Simulation summary

[DFT-r2SCAN] AgBiNi2O5 in Pmc2_1: cell volume (Z = 2) = 216.5 Å³
[SevenNet-0+D3(BJ) (machine-learned potential)] Ag2In2SSe5Zn2 in P1: cell volume = 304.4 Å³, number of atoms in the cell = 12, volume per atom = 25.37 Å³
[DFT (LDA)] Pb4SeSnTe4 in R3m: cell volume (hexagonal axes, Z = 3) = 920.9 Å³
[DFT-PBEsol] IrMgSn2 in Cmcm: cell volume = 322.6 Å³, number of atoms in the cell = 16